Computed values

Formula & Symmetry & System & observed & Functional & Remark & Result \\
\hline
trirutile NiTa$_{2}$O$_{6}$(110) & - & 2 O termination above O, from the bulk band edges & - & r2SCAN+U & - & surface electron affinity 4.58 eV \\
Mn(SO4)2 & C2/m & (110) surface, ending in O over O and S, from the bulk band edges & - & r2SCAN+U+rVV10 & - & surface electron affinity 7.23 eV \\
Rb$_{4}$OBr$_{2}$(100) & I4/mmm & 10.8 Å slab & - & HSE03 & - & surface electron affinity 1.38 eV \\
Cd3BeTe4 & P-43m & (210) surface, ending in Be (out of CdBe) over Te, half a plane of Cd and Te, from the bulk band edges & - & r2SCAN+rVV10 & - & surface electron affinity 3.67 eV \\
ordered InTe$_{0.5}$Se$_{0.5}$(0001) & P$\bar{6}$m2 & Se termination above In, from the bulk band edges & - & hybrid DFT (HSE06) & - & surface electron affinity 4.68 eV \\
melilite-type Sr$_{2}$CoGe$_{2}$O$_{7}$(110) & - & Sr termination above 2 O, from the bulk band edges & - & hybrid DFT (HSE06) & - & surface electron affinity 1.49 eV \\
Sc$_{2}$O$_{2}$(SeO$_{3}$) & P2$_{1}$/c & (100) surface, O termination above Se, from the bulk band edges & - & DFT (r2SCAN) & - & surface electron affinity 2.19 eV \\
LaSe2 & P21/c & (001) surface, 12.6 Å film & - & hybrid DFT (HSE06) & - & surface electron affinity 3.40 eV \\
LaF$_{3}$(10$\bar{1}$0) & P6$_{3}$/mmc & a half layer of F termination above LaF$_{2}$, from the bulk band edges & - & DFT (r2SCAN) & - & surface electron affinity 1.82 eV \\
PbZnSeTe & - & 2D sheet, two monolayers stacked with a 180° twist, selenium over hollow sites & - & DFT (LDA) & doubtful & electron affinity 4.88 eV \\
Cd$_{2}$ZnSe$_{3}$(110) & Cmc2$_{1}$ & 8.2 Å slab & - & HSE12 & - & surface electron affinity 3.71 eV \\
Pb2CdO2Cl2 & C2/m & (20-3) surface, ending in Cl over O, from the bulk band edges & - & hybrid DFT (HSE06) & - & surface electron affinity 3.46 eV \\
CoP$_{2}$(100) & P2$_{1}$/c & P termination above Co, from the bulk band edges & - & DFT (r2SCAN) & - & surface electron affinity 5.05 eV \\
Ge7Si25 & P1 & (010) surface, ending in Ge2Si6 over GeSi7, from the bulk band edges & - & DFT (r2SCAN) & - & surface electron affinity 4.11 eV \\
BiScO$_{3}$(10$\bar{1}$0) & R3c & O termination above O and BiSc, from the bulk band edges & - & DFT (r2SCAN) & - & surface electron affinity 2.40 eV \\
Ag$_{3}$Rh(PO$_{4}$)$_{2}$(110) & C2/m & AgO (out of AgPO) termination above P (out of AgPO) and 2 O, from the bulk band edges & - & DFT (r2SCAN) & - & surface electron affinity 4.38 eV \\
Cd$_{3}$TeS$_{2}$(100) & Fdd2 & Cd termination above CdTeS$_{2}$, from the bulk band edges & - & r2SCAN+rVV10 & - & surface electron affinity 4.70 eV \\
MgHg2CdS4 & I-42m & (102) surface, ending in MgHg2CdS4 over MgHg2CdS4, from the bulk band edges & - & r2SCAN+rVV10 & - & surface electron affinity 5.01 eV \\
Ba2Ga2SiO7 & P21 & (001) surface, ending in BaO over GaO, from the bulk band edges & - & hybrid DFT (HSE06) & - & surface electron affinity 1.23 eV \\
Ge-I(110) & - & Ge termination above Ge, from the bulk band edges & Ge (diamond, Fd-3m): surface electron affinity 4.13 eV (298 K) & DFT (r2SCAN) & - & surface electron affinity 4.35 eV \\
La2NbO5 & I4/m & (211) surface, ending in O (out of 4 O) over 3 O (out of 4 O) and Nb, from the bulk band edges & - & hybrid DFT (HSE06) & - & surface electron affinity 4.58 eV \\
ordered Ba$_{0.8}$Ca$_{0.2}$S(10$\bar{1}$7) & R$\bar{3}$m & a half layer of Ca termination above S, from the bulk band edges & - & hybrid DFT (HSE06) & - & surface electron affinity 1.74 eV \\
Ca4PtO6 & R-3c & (10-11) surface, ending in O over 2 Ca, from the bulk band edges & - & DFT (r2SCAN) & - & surface electron affinity 0.79 eV \\
ScIn(BO$_{3}$)$_{2}$(01$\bar{1}$2) & R$\bar{3}$ & a half layer of B$_{2}$O$_{2}$ termination above 2 O, from the bulk band edges & - & DFT (r2SCAN) & - & surface electron affinity 3.35 eV \\
hexagonal WSi$_{2}$(10$\bar{1}$0) & - & a half layer of Si termination above Si, from the bulk band edges & - & DFT (r2SCAN) & - & surface electron affinity 4.09 eV \\
BaS & Pm-3m & (110) surface, ending in BaS over BaS, from the bulk band edges & BaS (cubic, Fm-3m): surface electron affinity 0.84 eV (800 K) & r2SCAN+rVV10 & - & surface electron affinity 2.36 eV \\
orthorhombic Nd2US5(1 1 0) slab & Pnma, No. 62 & top layer S, then 2 S, from the bulk band edges & - & DFT (r2SCAN) & 4f levels left out & surface electron affinity 4.52 eV \\
NaNdS2 & R-3m & (10-14) surface, ending in NaNdS2 over NaNdS2, from the bulk band edges & - & hybrid DFT (HSE06) & 4f levels left out & surface electron affinity 2.65 eV \\
ordered Mg$_{0.2}$Cd$_{0.2}$Zn$_{0.6}$Te(11$\bar{2}$0) & R3m & 6.6 Å slab & - & AM05 & - & surface electron affinity 3.35 eV \\
stannite Cu$_{2}$HgGeS$_{4}$(001) & - & a half layer of Cu termination above 2 S, from the bulk band edges & - & hybrid DFT (HSE06) & - & surface electron affinity 4.30 eV \\
CdI2-type MgI$_{2}$(0001) & - & I termination above Mg, from the bulk band edges & - & hybrid DFT (HSE06) & - & surface electron affinity 2.50 eV \\
LiSrP(10$\bar{1}$0) & P6$_{3}$/mmc & Li (out of LiP) termination above P (out of LiP) and 2 Sr, from the bulk band edges & - & hybrid DFT (HSE06) & - & surface electron affinity 1.24 eV \\